DFT results

| Formula | Symmetry | System | expt. | Theory | Remark | Result |
|---|---|---|---|---|---|---|
| intermetallic Sc₄Rh₂CoPd | #166 | Co_Pd⁰ center, relative to the pure elements, supercell of 32 atoms | - | r²SCAN+rVV10 | doubtful: the cells may be in different spin or electronic states, so their differences needn't come from the stated change | formation enthalpy 0.27 eV |
| MnSbSe4 | C2/m | at 600 K | - | r²SCAN+rVV10 | - | median phonon mean free path for heat conduction 21 nm; median phonon group velocity (heat-carrying modes) 2.2 km/s; median relaxation time of heat-carrying phonons 8.1 ps |
| strontium indium germanide (Sr₃In₄Ge₄) | #71 | - | - | r2SCAN | - | N(EF) 0.30 per eV per atom |
| C₄H₅N₃O₄S | #14 | - | - | r²SCAN+rVV10 | - | electric field gradient (EFG) Vzz at sulfur nuclei 18.4 ×10²¹ V/m²; EFG asymmetry parameter η at the S site 0.69; magnitude of the S quadrupole coupling constant 30.8 MHz; highest S NQR frequency 16.6 MHz |
| hexagonal perovskite Ba₃ErRu₂O₉ | - | - | - | r2SCAN | without LO-TO splitting | highest phonon wavenumber at q = 0 (without LO–TO splitting) 797 1/cm |
| YbPd(111) [Pm-3m] on top of CdSe(10-10) [P6₃mc] | - | - | - | r²SCAN+rVV10 | this method failed a lab check: work of separation | work of interfacial separation 1.60 J/m² |
| strontium bismuth fluoride (Sr₅Bi₃F) | #140 | free holes | - | r²SCAN+SOC | The undoped crystal's own electrons and holes change the coefficient by 10 μV/K or more up to 10¹⁸ per cm³ at 300 K, up to 10¹⁹ at 600 K and up to 10¹⁹ at 900 K, and the second set's often at heavier doping and lower temperature too. Those values hang on the gap, and on giving electrons and holes the same relaxation time. r2SCAN usually makes a gap too narrow. HSE06 gives these bands a gap of 0.01 eV | maximum power factor per unit relaxation time (PF/τ) at room temperature 2.4 ×10¹⁰ W/(m K² s); maximum power factor per unit relaxation time (PF/τ) at 600 K 7.0 ×10¹⁰ W/(m K² s); maximum power factor per unit relaxation time (PF/τ) at 900 K 12 ×10¹⁰ W/(m K² s) |
| intermetallic Ir₂AuBe₃ | #123 | - | - | r2SCAN | - | electron-phonon resistivity at 300 K 4.8 μΩ cm |
| Cu12InGaSn2 | P-6m2 | - | - | HSE06 | - | DOS within ~0.4 eV of EF 0.214 states/eV per atom |
| NaTiSi₂O₆ pyroxene | #15 | - | - | r2SCAN | - | ρ_calc 3.38 g/cm³; energy relative to competing phases -15 meV/atom; E_coh per atom 6.17 eV atom⁻¹ |
| NH₄GaBP₂O₈(OH) | #14 | - | - | r2SCAN | - | magnitude of the Ga quadrupole coupling constant 11.0 MHz; highest Ga NQR frequency 5.55 MHz; electric field gradient (EFG) Vzz at boron nuclei -0.25 ×10²¹ V/m²; EFG asymmetry parameter η at the B site 0.26; magnitude of the B quadrupole coupling constant 0.244 MHz; highest B NQR frequency 0.124 MHz |
| Tl₂Se₃ (thallium(III) selenide) | #15 | - | - | r²SCAN+rVV10 shifted to the HSE06 gap | - | calculated absorption threshold measured from the band-gap energy 0.33 eV; photon energy at which the direct absorption coefficient reaches 10 μm⁻¹ 1.88 eV; direct optical absorption coefficient α at λ = 589 nm 22 per μm; η_max of an ideal 0.5 μm thick solar cell (direct transitions only) 23.6 % |
| VMo2Pd8 | C2/m | - | - | r2SCAN | - | cell volume per atom 14.8 Å³/atom |
| film of RuIn₃(101) [P4₂/mnm] on Ca₃BiN(110) [Pm-3m] | - | - | - | r²SCAN+rVV10 with HSE06 band edges | - | barrier height for electrons going from Ca₃BiN to RuIn₃ -0.30 eV |
| C₃H₃O₃F₄ | #15 | - | - | r²SCAN+SOC | - | r2SCAN band gap with spin-orbit coupling 5.27 eV |
| intermetallic RhCu₅ | #65 | - | - | r2SCAN | - | cell volume per atom 11.9 Å³/atom |
| SnPbGe₂Si₈ | #1 | - | - | PET-OMat-S (machine-learned potential) | - | cell volume per atom 23.4 Å³/atom |
| Na2SrAsF | P4/mmm | - | - | PBEsol | - | compression modulus 41 GPa |
| Pb₃Si₄Ge | #6 | - | - | PBEsol | - | cell volume per atom 26.9 Å³/atom |
| Ti₄Mo₂C₃S₃ | #15 | - | - | r2SCAN | - | mean Bader effective charge QB of Ti 1.65 e; mean Bader effective charge QB of Mo 1.21 e; mean Bader effective charge QB of C -1.80 e; mean Bader effective charge QB of S -1.20 e |
| Sb₂S₃ (antimony sulfide) | #12 | - | Sb2S3 (Pnma): cohesive energy = 3.12 eV per atom (heats of formation), density = 4.6 g/cm³ (293 K), formation enthalpy = -157.7 kJ/mol, or -0.3269 eV/atom (298 K) | r²SCAN+rVV10 | - | energy above the convex hull 50 meV/atom; E_coh per atom 3.23 eV atom⁻¹; ρ_calc 3.90 g/cm³; heat of formation with spin-orbit effects included -0.259 eV atom⁻¹ |
| ZrTe₂(0001) [P-3m1] on top of CdCl₂(0001) [R-3m] | - | - | - | r²SCAN+rVV10 | this method failed a lab check: work of separation | work of interfacial separation 0.252 J/m² |
| Ba2MgAg3Al4 | P-4m2 | - | - | r2SCAN | - | shear modulus 20.0 GPa; E-modulus 52.9 GPa; Poisson's ratio (μ) 0.33; ρ_calc 4.97 g/cm³; incompressibility K 50.6 GPa; universal anisotropy factor AU 1.4 |
| rubidium indium bromide (RbIn₃Br₆) | #14 | - | - | r²SCAN+rVV10 | - | energy above the convex hull 40 meV/atom; E_coh per atom 2.85 eV atom⁻¹; ρ_calc 4.43 g/cm³ |